- praseodymium oxysulphide [P$\bar{3}$m1], T = 600 K: r²SCAN frequency below which heat is carried (50%) 65 cm-1, frequency below which heat is carried (90%) 141 cm-1